First-principles data

Compound, Space group, Functional, Remark, Result
Cs2Cd2SnTe4, C2/m, r2SCAN+rVV10 shifted to the HSE06 gap, -, computed onset–gap separation (E_onset − E_gap) 0.47 eV; photon energy at which the direct absorption coefficient reaches 10 μm⁻¹ 2.71 eV; absorption coefficient at 589 nm from direct transitions 1.6 per μm; maximum theoretical PV efficiency for a 0.5-micrometer-thick absorber (direct absorption only) 16.9 %
Ag4MgMo2Te8O24, P1, r2SCAN+U shifted to the HSE06 gap, -, computed onset–gap separation (E_onset − E_gap) 0.54 eV; photon energy at which the direct absorption coefficient reaches 10 μm⁻¹ 3.83 eV; absorption coefficient at 589 nm from direct transitions 0.00 per μm; maximum theoretical PV efficiency for a 0.5-micrometer-thick absorber (direct absorption only) 6.5 %
VIn₂Te₄, P3̄m1, r2SCAN+rVV10 shifted to the HSE06 gap, -, computed onset–gap separation (E_onset − E_gap) 0.06 eV; photon energy at which the direct absorption coefficient reaches 10 μm⁻¹ 2.41 eV; absorption coefficient at 589 nm from direct transitions 6.9 per μm; maximum theoretical PV efficiency for a 0.5-micrometer-thick absorber (direct absorption only) 30.7 %
Rb₂Cs₂OCl₂, I4/mmm, r2SCAN+rVV10 shifted to the HSE06 gap, -, computed onset–gap separation (E_onset − E_gap) 1.05 eV; photon energy at which the direct absorption coefficient reaches 10 μm⁻¹ 5.35 eV; absorption coefficient at 589 nm from direct transitions 0.097 per μm; maximum theoretical PV efficiency for a 0.5-micrometer-thick absorber (direct absorption only) 7.8 %
SnGeS₄, C2/m, r2SCAN+rVV10 shifted to the HSE06 gap, -, computed onset–gap separation (E_onset − E_gap) 0.45 eV; photon energy at which the direct absorption coefficient reaches 10 μm⁻¹ 2.76 eV; absorption coefficient at 589 nm from direct transitions 0.54 per μm; maximum theoretical PV efficiency for a 0.5-micrometer-thick absorber (direct absorption only) 15.0 %
CdInAlTeSe3, P1, r2SCAN+rVV10 shifted to the HSE06 gap, -, computed onset–gap separation (E_onset − E_gap) 0.13 eV; photon energy at which the direct absorption coefficient reaches 10 μm⁻¹ 3.01 eV; absorption coefficient at 589 nm from direct transitions 0.00 per μm; maximum theoretical PV efficiency for a 0.5-micrometer-thick absorber (direct absorption only) 16.6 %
GaScI₄, C2/m, r2SCAN+rVV10 shifted to the HSE06 gap, -, computed onset–gap separation (E_onset − E_gap) 0.81 eV; photon energy at which the direct absorption coefficient reaches 10 μm⁻¹ 2.31 eV; absorption coefficient at 589 nm from direct transitions 3.4 per μm; maximum theoretical PV efficiency for a 0.5-micrometer-thick absorber (direct absorption only) 12.7 %
CeTe2Br2, C2/m, r2SCAN+rVV10 shifted to the HSE06 gap, -, computed onset–gap separation (E_onset − E_gap) 0.12 eV; photon energy at which the direct absorption coefficient reaches 10 μm⁻¹ 0.81 eV; absorption coefficient at 589 nm from direct transitions 15 per μm; maximum theoretical PV efficiency for a 0.5-micrometer-thick absorber (direct absorption only) 10.7 %
TiEuSrO₄, I4mm, r2SCAN shifted to the HSE06 gap, -, computed onset–gap separation (E_onset − E_gap) 0.14 eV; photon energy at which the direct absorption coefficient reaches 10 μm⁻¹ 0.89 eV; absorption coefficient at 589 nm from direct transitions 8.1 per μm; maximum theoretical PV efficiency for a 0.5-micrometer-thick absorber (direct absorption only) 19.7 %
AgCs₃Si₄, Pmmn, r2SCAN shifted to the HSE06 gap, -, computed onset–gap separation (E_onset − E_gap) 0.15 eV; maximum theoretical PV efficiency for a 0.5-micrometer-thick absorber (direct absorption only) 23.8 %
Tb₂TeSe₂, Immm, r2SCAN+rVV10 shifted to the HSE06 gap, 4f levels left out, computed onset–gap separation (E_onset − E_gap) 0.46 eV; photon energy at which the direct absorption coefficient reaches 10 μm⁻¹ 2.74 eV; absorption coefficient at 589 nm from direct transitions 0.00 per μm; maximum theoretical PV efficiency for a 0.5-micrometer-thick absorber (direct absorption only) 9.5 %
Cs2La4Cu4S9, C2/m, r2SCAN+rVV10 shifted to the HSE06 gap, -, computed onset–gap separation (E_onset − E_gap) 1.31 eV; photon energy at which the direct absorption coefficient reaches 10 μm⁻¹ 2.77 eV; absorption coefficient at 589 nm from direct transitions 0.16 per μm; maximum theoretical PV efficiency for a 0.5-micrometer-thick absorber (direct absorption only) 7.4 %
LaCsSe₄, P4/nbm, r2SCAN+rVV10 shifted to the HSE06 gap, -, computed onset–gap separation (E_onset − E_gap) 0.79 eV; photon energy at which the direct absorption coefficient reaches 10 μm⁻¹ 2.84 eV; absorption coefficient at 589 nm from direct transitions 0.00 per μm; maximum theoretical PV efficiency for a 0.5-micrometer-thick absorber (direct absorption only) 9.1 %
ScAgTe₂, R3m, r2SCAN shifted to the HSE06 gap + spin-orbit coupling, -, computed onset–gap separation (E_onset − E_gap) 0.91 eV; photon energy at which the direct absorption coefficient reaches 10 μm⁻¹ 1.94 eV; absorption coefficient at 589 nm from direct transitions 15 per μm; maximum theoretical PV efficiency for a 0.5-micrometer-thick absorber (direct absorption only) 8.7 %
NpIn₂TlO₈, Cmmm, r2SCAN shifted to the HSE06 gap, -, computed onset–gap separation (E_onset − E_gap) 0.28 eV; photon energy at which the direct absorption coefficient reaches 10 μm⁻¹ 3.78 eV; absorption coefficient at 589 nm from direct transitions 0.00 per μm; maximum theoretical PV efficiency for a 0.5-micrometer-thick absorber (direct absorption only) 5.0 %
TlAgPuCl6, P-31c, r2SCAN+rVV10 shifted to the HSE06 gap, -, computed onset–gap separation (E_onset − E_gap) 0.03 eV; photon energy at which the direct absorption coefficient reaches 10 μm⁻¹ 2.07 eV; absorption coefficient at 589 nm from direct transitions 10 per μm; maximum theoretical PV efficiency for a 0.5-micrometer-thick absorber (direct absorption only) 29.9 %